Computed values

Task: estimate the a learned potential, harmonic, on a structure that the potential relaxed and DFT didn't result for monoclinic Cs₂Ca₃I₈ (C2/m, no. 12).
Answer: MLIP ratio of the top to the bottom of the first phonon gap (1 if gapless) 1.46, zero-point energy from a machine-learned potential 15.9 meV per atom and MLIP vibrational entropy S_vib at 298 K 690 J/(mol K)